Computed values

| Crystal | Symmetry | Case | Theory | Remark | Result |
|---|---|---|---|---|---|
| ZrSnO4 | Cmmm, #65 | - | r²SCAN | - | field gradient Vzz (Zr) -5.11 ×10²¹ V/m²; field gradient's asymmetry (Zr) 0.86; quadrupole coupling size (Zr) 21.7 MHz; highest NQR line (Zr) 5.88 MHz; field gradient Vzz (Sn) 6.03 ×10²¹ V/m²; field gradient's asymmetry (Sn) 0.84 |
| Ni6IrCu | P4/mmm | - | r²SCAN | - | states at Fermi level with spin-orbit coupling 0.84 per eV per atom; cohesive energy with spin-orbit coupling 4.69 eV/atom |
| ZnBeTe2 | Pmn21 | - | r2SCAN+rVV10 | - | hole mass (along a) 0.21 m_e; hole mass (along c) 1.1 m_e; hole mass (along b) 1.3 m_e |
| CaAg2Zn | Pnma, #62 | - | r²SCAN | - | energy of formation -0.26 eV per atom |
| NbSb3(PO4)6 | R3, #146 | - | r²SCAN | - | electron Frohlich coupling 2.80; electron polaron binding 197 meV; electron polaron mass 1.3 m_e; mean longitudinal polar phonon 68 meV |
| CaNbO4 | P-1, #2 | - | r²SCAN | - | nearest neighbours (O–O) 1.43 Å; nearest neighbours (Nb–O) 1.81 Å; nearest neighbours (Ca–O) 2.32 Å |
| Ti11SbAl4C8 | Aem2, #39 | dopants on mutually distant sites | HSE06 | - | density of states within about 0.4 eV of the Fermi level 0.260 states/eV per atom |
| LaRhPO | P4/nmm, #129 | - | r²SCAN | - | mean Bader charge (La) 2.01 e; mean Bader charge (Rh) -0.21 e; mean Bader charge (P) -0.45 e; mean Bader charge (O) -1.34 e |
| SbSe6IF6 | P2/c | - | r2SCAN+rVV10 | - | electron density of states mass 2.8 m_e; effective density of conduction states at 300 K 1.2e+20 per cm³; distance to the next conduction band 0.28 eV; hole mass 3.8 m_e; hole density of states mass 5.8 m_e; effective density of valence states at 300 K 3.5e+20 per cm³ |
| magnesium metasilicate | Pna2_1, #33 | - | r²SCAN | - | hole mass (along a) 3.7 m_e; hole mass (along c) 6.8 m_e; hole mass (along b) 15 m_e |
| Y2AuTe | Cmcm | - | r2SCAN+rVV10 | metallic, and in good metals electrons carry most of the heat | bulk over shear modulus 2.20; longitudinal sound speed 3.91 km/s; transverse sound speed 2.08 km/s; mean sound speed 2.32 km/s; Debye temperature 232 K; minimum lattice thermal conductivity 0.51 W/(m K) |
| HgH2SCl2 | Cmc2_1, #36 | - | r2SCAN+rVV10 | - | electrons per atom (filled shells, Hg 5d) 10; band centre from the valence band top (filled shells, Hg 5d) -5.30 eV; electrons per atom (filled shells, H 1s) 0.6; band centre from the valence band top (filled shells, H 1s) -5.26 eV; electrons per atom (filled shells, S 3p) 4.4; band centre from the valence band top (filled shells, S 3p) -3.59 eV |
| CaCu2P2(001) slab | I4/mmm, #139 | outermost layer half a layer of Ca, subsurface P | r²SCAN | - | work function 2.92 eV |
| Y6MgTe8 | Fm-3m | - | r2SCAN+rVV10 | - | states at the Fermi level 0.28 per eV per atom |
| Cs2RbBiF6 | Fm-3m | (100) surface, ending in RbBiF4 over F, from the bulk band edges | r²SCAN | - | surface ionization energy 4.39 eV |
| cubic RbCl(110) on hexagonal CdS(11-20) | - | - | r2SCAN+rVV10 with HSE06 band edges | - | valence offset (film less substrate) -1.88 eV; conduction offset (film less substrate) 2.22 eV |
| amorphous Si29C38H33 (density 2.379 g/cm³) | - | - | r2SCAN+rVV10 | a learned potential made the glass | pressure 1.7 GPa |
| MgZr5Ru4 | P4/mmm | - | r²SCAN | - | interband ε2 (3 eV) 16; interband ε2 (5 eV) 13 |
| LiAgRhF5 | C2/c | - | r²SCAN | - | distance to the next valence band 0.02 eV |
| AgRhF6 | P-1, #2 | - | r²SCAN | - | field gradient Vzz (Ag) -13.1 ×10²¹ V/m²; field gradient's asymmetry (Ag) 0.26; field gradient Vzz (Rh) -15.8 ×10²¹ V/m²; field gradient's asymmetry (Rh) 0.37 |
| Y2PtSe | Cmcm | - | r²SCAN | - | calculated band gap 0.00 eV |
| TiNi3Si4 | Pm, #6 | - | PBEsol | - | density of states within about 0.4 eV of the Fermi level 0.536 states/eV per atom |
| TiV5Mo6 | Immm, #71 | - | r²SCAN | - | elastic constant (C44) 28.3 GPa; elastic constant (C55) 93.8 GPa; elastic constant (C66) 27.1 GPa |
| EuAlTaO5 | C2/c, #15 | - | r²SCAN | - | energy above hull 11 meV/atom; cohesive energy 6.79 eV/atom; density 6.92 g/cm³; formation energy with spin-orbit coupling -3.296 eV/atom |